Q: What does DFT (LDA) give for CaMgCu2As2 [P-3m1, No. 164]?
A: The density of states N(E) averaged over approximately EF ± 0.2 eV is 0.066 states/eV per atom.

Q: What does BEEF-vdW give for the (100) surface of Ti2Co2Pd [P4/mbm] (10.1 Å film)?
A: The density of states N(E) averaged over approximately EF ± 0.2 eV is 1.036 states/eV per atom.